First-principles data

crystal  symmetry  theory  mean net atomic charge of Sc from Bader analysis [e]  mean net atomic charge of Mg from Bader analysis [e]  mean net atomic charge of Rh from Bader analysis [e]  mean net atomic charge of Al from Bader analysis [e]
Sc2MgRh4Al  P4/mmm  r2SCAN  1.58  1.57  -1.59  1.64